Computed values

crystal & symmetry & case & functional & remark & result \\
\hline
GaPt$_5$As & P4/mmm & +4.5% shear strain between [100] and [001] & DFT-r2SCAN & - & average nearest-neighbor distance ⟨d$_{NN}$⟩ 2.561 angstrom; minimum first-shell distance around As 2.471 angstrom; first-shell As bond distance (max.) 2.600 angstrom \\
rock-salt thorium monocarbide(001) surface & - & 13.2 Å film & DFT-r2SCAN & - & average nearest-neighbor distance ⟨d$_{NN}$⟩ 2.527 angstrom; height difference between the highest and lowest nuclei in the film 10.59 angstrom; smallest interatomic separation 2.465 angstrom \\
InAuBaGe$_2$ & I4mm & on the lattice of BaAuAlGe2 & DFT-r2SCAN & - & average nearest-neighbor distance ⟨d$_{NN}$⟩ 2.775 angstrom; average distance from the In site to its 5 nearest neighbors 2.730 angstrom \\
Ga$_4$InP$_3$As$_2$ & R3m & +1.5% uniaxial strain along [11-20], other dimensions held & DFT-HSE06 & - & average nearest-neighbor distance ⟨d$_{NN}$⟩ 2.406 angstrom; minimum first-shell distance around In 2.501 angstrom; first-shell In bond distance (max.) 2.640 angstrom \\
Cu$_4$Mo & R$\bar{3}$m & on the lattice of MoPd4 & DFT-r2SCAN & - & average nearest-neighbor distance ⟨d$_{NN}$⟩ 2.725 angstrom; average distance from the Cu site to its 12 nearest neighbors 2.757 angstrom \\
La3Bi2S & P-3m1 & (11-20) surface, 6.7 Å film & DFT-r2SCAN & - & average nearest-neighbor distance ⟨d$_{NN}$⟩ 3.076 angstrom; height difference between the highest and lowest nuclei in the film 5.006 angstrom; smallest interatomic separation 2.865 angstrom \\
NbAu2Zn3 & P4/mmm & (101) surface, 8.3 Å film & DFT-r2SCAN & - & average nearest-neighbor distance ⟨d$_{NN}$⟩ 2.634 angstrom; height difference between the highest and lowest nuclei in the film 7.628 angstrom; smallest interatomic separation 2.595 angstrom \\
CaLaS2 & - & (110) film, about 12 Å thick ({100} on the underlying cubic axes), with Mg for the outermost Ca & DFT-PBEsol & - & average nearest-neighbor distance ⟨d$_{NN}$⟩ 2.739 angstrom; thickness between the outermost atoms 8.708 angstrom; substituent–host NN distance in the slab 2.530 angstrom \\
Y2Cu2Ga & C2/c & (010) surface, 10.8 Å film & DFT-r2SCAN & - & average nearest-neighbor distance ⟨d$_{NN}$⟩ 2.641 angstrom; height difference between the highest and lowest nuclei in the film 9.590 angstrom; smallest interatomic separation 2.407 angstrom \\
SnFeLa$_2$O$_6$(11$\bar{2}$0) surface & R$\bar{3}$ & 8.7 Å film & DFT-r2SCAN & not the ground state & average nearest-neighbor distance ⟨d$_{NN}$⟩ 2.061 angstrom; height difference between the highest and lowest nuclei in the film 7.760 angstrom; smallest interatomic separation 1.911 angstrom \\
Ge$_5$Te$_6$(110) surface & C2/m & 5.8 Å film & DFT-r2SCAN & - & average nearest-neighbor distance ⟨d$_{NN}$⟩ 2.725 angstrom; height difference between the highest and lowest nuclei in the film 4.847 angstrom; smallest interatomic separation 2.681 angstrom \\
mercurous fluoride & I4/mmm & - & r2SCAN+rVV10 & doubtful: two programs disagree under rVV10 & average nearest-neighbor distance ⟨d$_{NN}$⟩ 2.155 angstrom \\
Au8InSn2 & C2/m & (100) surface, 22.1 Å film & DFT-PBEsol & - & average nearest-neighbor distance ⟨d$_{NN}$⟩ 2.860 angstrom; height difference between the highest and lowest nuclei in the film 20.95 angstrom; smallest interatomic separation 2.822 angstrom \\
CuAu$_5$(10$\bar{1}$0) surface & P$\bar{6}$2m & 12.7 Å film & DFT-r2SCAN & - & average nearest-neighbor distance ⟨d$_{NN}$⟩ 2.747 angstrom; height difference between the highest and lowest nuclei in the film 11.31 angstrom; smallest interatomic separation 2.686 angstrom \\
MnCs$_2$F$_2$Br$_4$ & I4/mmm & on the lattice of Cs2MnF2Cl4 & DFT-PBEsol & - & average nearest-neighbor distance ⟨d$_{NN}$⟩ 2.456 angstrom; mean radius of the first coordination shell around the bromine site 2.417 angstrom \\
Ga$_5$N$_4$As & I$\bar{4}$m2 & on the lattice of Al5N4As & DFT-r2SCAN & - & average nearest-neighbor distance ⟨d$_{NN}$⟩ 1.970 angstrom; mean radius of the first coordination shell around the gallium site 1.935 angstrom \\